DFT results

At the r2SCAN level, CZTSe (I-42m, tetragonal) shows a unit cell volume (16 atoms) of 369.8 Å³ and a volume per atom of 23.11 Å³.